| crystal | space group | method | remark | net magnetic moment [μB per formula unit] |
|---|---|---|---|---|
| KDyTe2 | R-3m | BEEF-vdW | other calculations of this phase find no net moment | 4.8 |